| Crystal | Symmetry | System | Method | Remark | Computed band gap Eg [eV] |
|---|---|---|---|---|---|
| AsI2SbTe2 | Cm | - | HSE06 | - | 1.1 |
| RbBePO4 | Pna21 | - | an optimally tuned hybrid with spin-orbit coupling | - | 9.2 |
| CsPrBi2 | R-3m | - | PBE | 4f levels left out | 0.0 |
| C2HfSi | P3m1 | under biaxial strain of +1.6% in the (0001) plane | PBE | - | 1.5 |